We ran r²SCAN on CaMo₃P (P4/nmm, no. 129) and found that its V/N is 17.7 Å3/atom.
We ran r²SCAN on AlScSi (Cmcm, no. 63) and found that its V/N is 17.2 Å3/atom.
We ran HSE on As₃Ga₅NP (P1, no. 1) (Cm-ordered, unlike-pair fraction 37%) and found that its V/N is 19.6 Å3/atom.
We ran r2SCAN+U+rVV10 on Mn₅NiO₁₂ (C2/m, no. 12) and found that its V/N is 10.3 Å3/atom.
We ran r²SCAN on Hf₂InN (R3m, no. 160) and found that its V/N is 16.8 Å3/atom.
We ran PET-OMat-S (machine-learned potential) on Sn3Si4Ge7 (R3m) (R3m order with 29% unlike pairs) and found that its V/N is 25.2 Å3/atom.
We ran r²SCAN on CNbTi₃ (C2/m, no. 12) and found that its V/N is 14.9 Å3/atom.
We ran r2SCAN+rVV10 on CaPb3Se4 (Cmmm) and found that its V/N is 28.3 Å3/atom.